Simulation summary

Ni2IrCu2Zn2 (C2/m) was studied in r²SCAN, where its absorption of a small sphere in water (400 to 700 nm) equals 15 μm²/μm³ and its absorption of a small sphere in water (700 to 1350 nm) equals 3.7 μm²/μm³.